When Y3NbO7 [R-3m] is calculated with r2SCAN, the volume of the unit cell (hexagonal axes) is 860.6 Å³, the number of atoms in the cell is 66 and the volume per atom is 13.04 Å³.

When Sn3SSe5 [R3] is calculated with PBE+D3(BJ), the unit cell volume (hexagonal axes, 27 atoms) is 674.1 Å³.

We ran r2SCAN on CdSc$_{3}$O [Pm$\bar{3}$m] and found that its unit-cell volume (Z = 1) is 86.65 Å³ and its volume per atom is 17.33 Å³.

When NiNbPAs [Pnma] is calculated with PBE, the conventional cell volume is 236.5 Å³ and the number of formula units Z is 4.

When Hf$_{2}$PON [P3m1] is calculated with r2SCAN, the unit cell volume (5 atoms) is 70.25 Å³.

When NbP [I4$_{1}$md] is calculated with WC, the unit cell volume is 125.7 Å³, the number of formula units Z is 4 and the volume per atom is 15.71 Å³.

When ordered ZrMo$_{0.75}$W$_{0.25}$Si [C2/m] is calculated with r2SCAN, the unit-cell volume (24 atoms) is 413.2 Å³.

We ran r2SCAN on Pd$_{12}$Y$_{4}$P [Im$\bar{3}$m] and found that its volume of the unit cell is 583.8 Å³, its number of formula units Z is 2 and its volume per atom is 17.17 Å³.

We ran PBEsol on ordered ZnSn$_{0.5}$Si$_{0.5}$N$_{2}$ [I$\bar{4}$] and found that its conventional cell volume (16 atoms) is 187.3 Å³.

We ran r2SCAN+rVV10 on Cd31CmPTe23S8 [Cm] and found that its unit cell volume (128 atoms) is 4070 Å³.

We ran r2SCAN+U on Mn$_{2}$BiO$_{6}$ [P$\bar{3}$1m] and found that its unit cell volume is 200.3 Å³ and its number of atoms in the cell is 18.

We ran PBE on Nb$_{6}$TaN$_{7}$ [P$\bar{6}$m2] and found that its unit cell volume (14 atoms) is 153.1 Å³.

When Ga$_{2}$Sm [P6/mmm] is calculated with r2SCAN, the unit cell volume is 65.10 Å³ and the number of atoms in the cell is 3.

When MgB2C2 [P-3m1] is calculated with revPBE, the unit cell volume (Z = 1) is 38.15 Å³.

We ran r2SCAN+U on ludwigite-type Cu$_{2}$FeO$_{5}$B and found that its conventional cell volume is 354.2 Å³ and its number of atoms in the cell is 36.

When SnCs$_{2}$P$_{2}$Se$_{6}$ [P2$_{1}$/c] is calculated with HSE06, the unit cell volume (Z = 4) is 1569 Å³ and the volume per atom is 35.67 Å³.

When CuAu-ordered GaAs$_{0.5}$P$_{0.5}$ is calculated with PET-OMat-S+D3(BJ) (machine-learned potential), the conventional cell volume is 86.04 Å³ and the number of atoms in the cell is 4.

When RbKCdSi [Amm2] is calculated with SCAN, the cell volume (16 atoms) is 552.8 Å³.

When CuAu-ordered AlInAs$_{2}$ is calculated with HSE06, the cell volume V is 102.0 Å³ and the number of formula units Z is 1.

We ran r2SCAN+rVV10 on SiTe [P$\bar{3}$m1] and found that its volume of the unit cell is 109.3 Å³ and its number of atoms in the cell is 4.

When Be3HgS4 [P-43m] is calculated with PBEsol, the unit cell volume is 133.6 Å³ and the number of formula units Z is 1.

When PbSnNb$_{6}$ [Pm$\bar{3}$] is calculated with r2SCAN, the conventional cell volume is 151.1 Å³, the number of atoms in the cell is 8 and the volume per atom is 18.89 Å³.

When Fe13Ni3 [P4/mmm] is calculated with PET-OMat-S (machine-learned potential), the cell volume V (16 atoms) is 184.8 Å³.

We ran r2SCAN on Ag$_{2}$Sr$_{3}$ [R$\bar{3}$] and found that its unit cell volume (hexagonal axes, 45 atoms) is 1611 Å³ and its volume per atom is 35.80 Å³.